Computed values

Within DFT-r2SCAN, BaPtIn6 (space group P4/mmm) is found to have a Fermi-level density of states g(EF) in the presence of SOC of 0.31 per eV per atom.
Y8Ru3Au2 (space group Cmmm) was studied in DFT-r2SCAN, where its Fermi-level density of states g(EF) in the presence of SOC equals 0.64 per eV per atom.